Computed values

r2SCAN+rVV10 run on Y₄PSe₂ [R-3m, #166] finished: energy above hull = 19 meV/atom, cohesive energy = 5.52 eV/atom, states at Fermi level = 0.38 per eV per atom, unenhanced Sommerfeld coefficient = 6.30 mJ/(mol K²), density = 5.11 g/cm³
r2SCAN run on MgCuGa₂ [R3m, #160] finished: energy above hull = 64 meV/atom, cohesive energy = 2.94 eV/atom, states at Fermi level = 0.21 per eV per atom, unenhanced Sommerfeld coefficient = 2.00 mJ/(mol K²), density = 5.56 g/cm³